Simulation summary

When Sc₄TiTa₃N₈ in R3̄m is calculated with r²SCAN, the small-sphere absorption in water over the 400–700 nm range is 52 μm²/μm³ and the small-sphere absorption in water over the 700–1350 nm range is 2.5 μm²/μm³.

When Co2NiZnC in P4/mmm is calculated with r²SCAN, the small-sphere absorption in water over the 400–700 nm range is 20 μm²/μm³ and the small-sphere absorption in water over the 700–1350 nm range is 3.7 μm²/μm³.

We ran r²SCAN on Ni₂IrCu in Cmmm and found that its small-sphere absorption in water over the 400–700 nm range is 13 μm²/μm³ and its small-sphere absorption in water over the 700–1350 nm range is 3.0 μm²/μm³.

When SrBiAs in Cmcm is calculated with r2SCAN+rVV10, the small-sphere absorption in water over the 400–700 nm range is 30 μm²/μm³ and the small-sphere absorption in water over the 700–1350 nm range is 2.3 μm²/μm³.

We ran r²SCAN on Pd₅TlSe in P4/mmm and found that its small-sphere absorption in water over the 400–700 nm range is 18 μm²/μm³ and its small-sphere absorption in water over the 700–1350 nm range is 3.8 μm²/μm³.

When CaRu₂Zn₂B in P4/mmm is calculated with r²SCAN, the small-sphere absorption in water over the 400–700 nm range is 16 μm²/μm³ and the small-sphere absorption in water over the 700–1350 nm range is 9.2 μm²/μm³.

We ran r²SCAN on Sr₂Pt₉Al₁₆ in Immm and found that its small-sphere absorption in water over the 400–700 nm range is 22 μm²/μm³ and its small-sphere absorption in water over the 700–1350 nm range is 4.9 μm²/μm³.

When Sc3Ni6Ga2 in Im-3m is calculated with r²SCAN, the small-sphere absorption in water over the 400–700 nm range is 16 μm²/μm³ and the small-sphere absorption in water over the 700–1350 nm range is 4.2 μm²/μm³.

We ran r²SCAN on CaNi₃Ge₂ in P6/mmm and found that its small-sphere absorption in water over the 400–700 nm range is 23 μm²/μm³ and its small-sphere absorption in water over the 700–1350 nm range is 6.9 μm²/μm³.

We ran r²SCAN on RuPdAl₂ in P4/mmm and found that its small-sphere absorption in water over the 400–700 nm range is 20 μm²/μm³ and its small-sphere absorption in water over the 700–1350 nm range is 7.9 μm²/μm³.

When TaVGe in Pnma is calculated with r²SCAN, the small-sphere absorption in water over the 400–700 nm range is 12 μm²/μm³ and the small-sphere absorption in water over the 700–1350 nm range is 4.6 μm²/μm³.

We ran r²SCAN on ScGa4 in Imma and found that its small-sphere absorption in water over the 400–700 nm range is 8.5 μm²/μm³ and its small-sphere absorption in water over the 700–1350 nm range is 2.3 μm²/μm³.

When TiCu₂Zn in Fm3̄m is calculated with r²SCAN, the small-sphere absorption in water over the 400–700 nm range is 17 μm²/μm³ and the small-sphere absorption in water over the 700–1350 nm range is 6.6 μm²/μm³.

When LaRhAs in P6₃/mmc is calculated with r²SCAN, the small-sphere absorption in water over the 400–700 nm range is 19 μm²/μm³ and the small-sphere absorption in water over the 700–1350 nm range is 7.4 μm²/μm³.

When Pt2AuAl2 in P4/mbm is calculated with r²SCAN, the small-sphere absorption in water over the 400–700 nm range is 13 μm²/μm³ and the small-sphere absorption in water over the 700–1350 nm range is 6.4 μm²/μm³.

We ran r²SCAN on Ti₄IrGa in C2/m and found that its small-sphere absorption in water over the 400–700 nm range is 12 μm²/μm³ and its small-sphere absorption in water over the 700–1350 nm range is 3.5 μm²/μm³.

When NiAg₂Zn₅ in I4/mmm is calculated with r²SCAN, the small-sphere absorption in water over the 400–700 nm range is 17 μm²/μm³ and the small-sphere absorption in water over the 700–1350 nm range is 3.9 μm²/μm³.

When Y8BSe4S3 in R-3m is calculated with r²SCAN, the small-sphere absorption in water over the 400–700 nm range is 29 μm²/μm³ and the small-sphere absorption in water over the 700–1350 nm range is 13 μm²/μm³.

We ran r²SCAN on Sr₂MgAg₄Zn₃ in P4̄m2 and found that its small-sphere absorption in water over the 400–700 nm range is 25 μm²/μm³ and its small-sphere absorption in water over the 700–1350 nm range is 2.7 μm²/μm³.

We ran r²SCAN on ScFe₃C in Pm3̄m and found that its small-sphere absorption in water over the 400–700 nm range is 13 μm²/μm³ and its small-sphere absorption in water over the 700–1350 nm range is 6.9 μm²/μm³.

We ran r2SCAN+rVV10 on Zn₂GaTe₄ in I4̄2m and found that its small-sphere absorption in water over the 400–700 nm range is 5.1 μm²/μm³ and its small-sphere absorption in water over the 700–1350 nm range is 16 μm²/μm³.

We ran r²SCAN on MoFeRh₂ in I4/mmm and found that its small-sphere absorption in water over the 400–700 nm range is 6.9 μm²/μm³ and its small-sphere absorption in water over the 700–1350 nm range is 3.0 μm²/μm³.

We ran r²SCAN on Ti₂Zn in Cmcm and found that its small-sphere absorption in water over the 400–700 nm range is 15 μm²/μm³ and its small-sphere absorption in water over the 700–1350 nm range is 4.4 μm²/μm³.

We ran r²SCAN on SrC₈ in P6/mmm and found that its small-sphere absorption in water over the 400–700 nm range is 63 μm²/μm³ and its small-sphere absorption in water over the 700–1350 nm range is 8.6 μm²/μm³.

When CaY₃Co in Pm3̄m is calculated with r²SCAN, the small-sphere absorption in water over the 400–700 nm range is 19 μm²/μm³ and the small-sphere absorption in water over the 700–1350 nm range is 6.4 μm²/μm³.

We ran r²SCAN on SmCuPb in P63mc and found that its small-sphere absorption in water over the 400–700 nm range is 13 μm²/μm³ and its small-sphere absorption in water over the 700–1350 nm range is 2.8 μm²/μm³.

We ran r²SCAN on BaAg₂Ga in R3̄m and found that its small-sphere absorption in water over the 400–700 nm range is 36 μm²/μm³ and its small-sphere absorption in water over the 700–1350 nm range is 4.9 μm²/μm³.

When Sc3Au4Zn in P4/mmm is calculated with r²SCAN, the small-sphere absorption in water over the 400–700 nm range is 22 μm²/μm³ and the small-sphere absorption in water over the 700–1350 nm range is 7.6 μm²/μm³.

We ran r²SCAN on InGa₂Sn₂ in P4/mbm and found that its small-sphere absorption in water over the 400–700 nm range is 4.2 μm²/μm³ and its small-sphere absorption in water over the 700–1350 nm range is 1.3 μm²/μm³.

When Ta₆Nb₅Al in Immm is calculated with r²SCAN, the small-sphere absorption in water over the 400–700 nm range is 16 μm²/μm³ and the small-sphere absorption in water over the 700–1350 nm range is 2.8 μm²/μm³.

We ran r²SCAN on PdPt₂Cu₆ in R3̄m and found that its small-sphere absorption in water over the 400–700 nm range is 16 μm²/μm³ and its small-sphere absorption in water over the 700–1350 nm range is 4.3 μm²/μm³.

We ran r²SCAN on Mn₂WSi in P4/mmm and found that its small-sphere absorption in water over the 400–700 nm range is 8.7 μm²/μm³ and its small-sphere absorption in water over the 700–1350 nm range is 2.3 μm²/μm³.